First-principles data

At the DFT (r2SCAN) level, the Gd3(BO3)S3 (011) surface (P-1) (top layer S, then O) shows a calculated surface band gap of 1.84 eV.
According to r2SCAN+rVV10, the (110) surface of MgZnSe2 (I-42d) (ending in MgZnSe2 over MgZnSe2) has a calculated surface band gap of 2.58 eV.
According to r2SCAN+rVV10, the (100) surface of Rb2WS4 (Pnma) (ending in S over Rb) has a calculated surface band gap of 2.18 eV.
At the r2SCAN+U level, the cubic Rb2KFeF6 (110) surface (top layer 2 F, then Rb2KFeF2) shows a calculated surface band gap of 3.39 eV.
According to DFT (r2SCAN), a (010)-oriented surface of hafnium titanate (HfTiO4) (P-1) (top layer O, then O and Ti) has a calculated surface band gap of 3.26 eV.
At the DFT (r2SCAN) level, the (100) surface of barium monoferrite (BaFe2S4) (I4/m) (ending in S over S and BaFe2) shows a calculated surface band gap of 1.11 eV.
At the DFT (r2SCAN) level, the beta-gallium(III) oxide (20-1) surface (top layer half a plane of Ga, then 2 O) shows a calculated surface band gap of 3.02 eV.
At the DFT (r2SCAN) level, the anti-K2NiF4-type Ca4As2O (001) surface (top layer Ca, then As) shows a calculated surface band gap of 1.42 eV.
According to r2SCAN+rVV10, the GeAs2Se4 (10-14) surface (R-3m) (top layer half a plane of Ge, then Se) has a calculated surface band gap of 0.45 eV.
According to r2SCAN+rVV10, the In2ZrF6 (110) surface (C2/m) (top layer In, then F) has a calculated surface band gap of 2.69 eV.
According to DFT (r2SCAN), the TlBaVO4 (100) surface (Pnma) (top layer Tl, then 3 O (out of VO3), V (out of VO3) and Ba2O2) has a calculated surface band gap of 3.66 eV.